Computed values

According to DFT-r2SCAN, lanthanum europium palladium silicide (LaEuPd₄Si₄) in P4/mmm has a plasma frequency of 3.73 eV, a rms Fermi velocity of 3.91 ×10⁵ m/s, a resistivity times mean free path of 15.5 ×10⁻¹⁶ Ω m², a lowest plasma frequency of 3.68 eV, a highest plasma frequency of 3.82 eV and a resistivity times mean free path along best axis of 14.0 ×10⁻¹⁶ Ω m². At the DFT-r2SCAN level, Sm₅Ga₃ intermetallic in P4/ncc shows a nearest neighbours (Ga–Ga) of 2.63 Å and a nearest neighbours (Sm–Ga) of 3.06 Å. According to DFT-r2SCAN, the HfRh/ZnTe(001) interface has an interface energy of 0.61 J/m². At the MACE-MPA-0 (machine-learned potential) level, Tl2PdCl3Br in Amm2 shows a lowest optical phonon at the zone centre (negative if imaginary) of 19.56 cm⁻¹. At the DFT-r2SCAN level, VGa₁₂Al₆ intermetallic in R3̄ shows a mean Bader charge (V) of 0.48 e, a mean Bader charge (Ga) of -0.46 e and a mean Bader charge (Al) of 0.84 e. According to DFT-r2SCAN, the 99Ru Mössbauer spectrum of ScRu2Si in P4/mmm has an isomer shift against Ru metal (Ru) of -0.39 mm/s, a quadrupole coupling (Ru) of -0.38 mm/s, a field gradient Vzz (Ru) of -4.88 ×10²¹ V/m² and a field gradient's asymmetry (Ru) of 0.11. According to DFT-HSE06, RbWSbO₆ in Ima2 has a calculated band gap of 4.41 eV. At the r2SCAN with HSE06 band edges level, B on Si's site in Ca2SiB2O7 in P-421m (remark: further charges may be stable) shows a transition level above valence band (0/-1) of 1.74 eV and a transition level below conduction band (0/-1) of 5.98 eV. According to DFT-r2SCAN, HfFe₂Al₅ intermetallic in I4/mmm has a colour CIELAB (L*) of 79, a colour CIELAB (a*) of -1, a colour CIELAB (b*) of 4 and a colour CIELAB (C*) of 4. According to DFT-r2SCAN, terbium copper silicide (Tb₃Cu₄Si₄) in Immm has a colour CIELAB (L*) of 74, a colour CIELAB (a*) of 2, a colour CIELAB (b*) of -1 and a colour CIELAB (C*) of 2. According to DFT-HSE06, Sb incorporated on the Sn sublattice (Sb_Sn) in Mg₂SnSiAs₄ in I4̄ has a transition level above valence band (+1/0) of 1.46 eV, a transition level below conduction band (+1/0) of 0.43 eV, a transition level above valence band (0/-1) of 1.80 eV and a transition level below conduction band (0/-1) of 0.09 eV. According to PET-OMAD-S (machine-learned potential), La₂Pd₆Zn intermetallic in P3̄m1 has an elastic constant C44 of 17.67 GPa, a Poisson's ratio (Hill average) of 0.370, a longitudinal speed of sound in a polycrystal of 3.865 km/s, a transverse speed of sound in a polycrystal of 1.755 km/s and an elastic Debye temperature of 222.4 K. According to DFT-r2SCAN, ScZrV₂Bi₂ intermetallic in I4mm has a lowest optical phonon at the zone centre (negative if imaginary) of 73.70 cm⁻¹. At the SCAN level, tantalum boride (TaB₄) in P6₃/mmc shows a density of states within about 0.2 eV of the Fermi level of 0.239 states/eV per atom. According to DFT-r2SCAN, ordered RuSb₁.₅P₀.₅ in Pm has a rms displacement at 298 K (Ru, a) of 0.057 Å, a rms displacement at 298 K (Ru, b) of 0.057 Å, a rms displacement at 298 K (Ru, c) of 0.057 Å, a rms displacement at 298 K (Sb, a) of 0.062 Å, a rms displacement at 298 K (Sb, b) of 0.065 Å and a rms displacement at 298 K (Sb, c) of 0.065 Å. At the r2SCAN+rVV10 level, BaTe2 in C2/m shows a bulk over shear modulus of 1.62, a longitudinal sound speed of 2.86 km/s, a transverse sound speed of 1.67 km/s, a mean sound speed of 1.85 km/s, a Debye temperature of 163 K and a minimum lattice thermal conductivity of 0.30 W/(m K). According to DFT-r2SCAN, Ta6NiRh in Pm-3 has a states at the Fermi level per eV per atom of its element (Ta 5d) of 0.52, a states at the Fermi level per eV per atom of its element (Ni 3d) of 1.01 and a states at the Fermi level per eV per atom of its element (Rh 4d) of 0.32. According to DFT (LDA), barium gold indium silicide (Ba₂Au₄InSi₃) in P4̄m2 has a volume of 21.3 Å³/atom. At the DFT-r2SCAN level, Zr₆RhZn intermetallic in R3̄ shows a resistivity times mean free path along worst axis of 14.4 ×10⁻¹⁶ Ω m². At the DFT-HSE06 level, Zn incorporated on the Al sublattice (Zn_Al) in ZrRuAl intermetallic in P31m (1/9 substitution) shows a substitution energy of 0.97 eV. According to r2SCAN+rVV10 with HSE06 band edges, Ag vacancy in AgAlSiSe4 in I-4 (in the growth that favours it most) (remark: further charges may be stable) has a formation energy with Fermi level in mid gap of -0.30 eV. According to DFT-HSE06, barium strontium technetium oxide (BaSrTcO₄) in I4mm has a calculated least direct gap of 3.27 eV. According to optB88-vdW, silver zinc fluoride (Ag₃Zn₂F₇) in I4/mmm (remark: doubtful: it includes the strain energy of another functional's geometry) has an energy of formation of -1.85 eV/atom. According to DFT-r2SCAN, CrPd₁₂Bi₃ intermetallic in P4/mmm has a states at Fermi level with spin-orbit coupling of 0.41 per eV per atom.